Computed values

DFT (r2SCAN) gives Mg2ScWS6 in R3 a volume of the unit cell (hexagonal axes) of 592.8 Å³, a number of atoms in the cell of 30 and a volume per atom of 19.76 Å³.
PET-MAD-S 1.6 (machine-learned potential) predicts that monoclinic PbZn<sub>5</sub>S<sub>4</sub>Te<sub>2</sub> in Cm, #8 has a volume of the unit cell of 585.0 Å³ and a number of formula units Z of 2.
DFT (r2SCAN) predicts that tetragonal MnOsSi<sub>4</sub> in P4/mmm, #123 has a volume of the unit cell of 82.36 Å³, a number of atoms in the cell of 6 and a volume per atom of 13.73 Å³.
DFT (LDA) gives orthorhombic selenium(VI) oxide in Cmcm, #63 (remark: doubtful: it relaxed to a cell whose proportions differ from the given one's by over 8%) a volume of the unit cell of 244.2 Å³ and a number of atoms in the cell of 16.
DFT-PBEsol predicts that Mn3CrFe3Co4Si5 in R3m (remark: doubtful) has a volume of the unit cell (hexagonal axes) of 510.0 Å³ and a number of formula units Z of 3.
PET-MAD-S 1.6 (machine-learned potential) gives rhombohedral MgAl<sub>7</sub> in R-3m, #166 a volume of the unit cell (hexagonal axes) of 398.7 Å³, a number of formula units Z of 3 and a volume per atom of 16.61 Å³.
DFT (r2SCAN) gives hexagonal Zr<sub>36</sub>InGe<sub>17</sub>N<sub>18</sub> in P-6m2, #187 a volume of the unit cell (72 atoms) of 1148 Å³.
DFT (r2SCAN) predicts that rhombohedral Ga<sub>6</sub>As in R-3m, #166 has a volume of the unit cell (hexagonal axes, Z = 6) of 963.1 Å³.